orthorhombic ScMg3Ag2 [Pmc2_1] by DFT-r2SCAN → elastic constant (C11) 96.5 GPa, elastic constant (C12) 48.7 GPa, elastic constant (C13) 52.4 GPa, elastic constant (C22) 99.4 GPa, elastic constant (C23) 43.7 GPa, elastic constant (C33) 61.2 GPa
rhombohedral Al4BAs3Sb2 [R3m] by PET-OMat-S (machine-learned potential) → lowest optical phonon at the zone centre (negative if imaginary) 37.59 cm⁻¹
tetragonal Y2NiPt3Ga4 [P-4m2] by DFT-r2SCAN → sizes of spin moments (with spin-orbit coupling, Ni) 0.45 μB
trigonal ordered PbHg0.5Zn0.5S2 [P3m1] by DFT-r2SCAN → theoretical band gap 0.88 eV